Calculated properties

- Zn2HgP6F6 (C2/m): r2SCAN (remark: doubtful: it includes the strain energy of another functional's geometry) formation enthalpy -1.29 eV atom⁻¹
- Cs2PO4 (P21/m): r2SCAN+rVV10 mh* along b 4.8 m_e, mh* (18° from a) 5.6 m_e, effective hole mass along a direction tilted 18° from the normal to the a–b plane 9.1 m_e